formula	space group	method	result
Eu2Cu2In	Immm	DFT (PBEsol)	conventional cell volume 221.6 Å³; number of formula units Z 2; volume per atom 22.16 Å³
N4Ti3W	P3m1	HISS+SOC	conventional cell volume (8 atoms) 93.68 Å³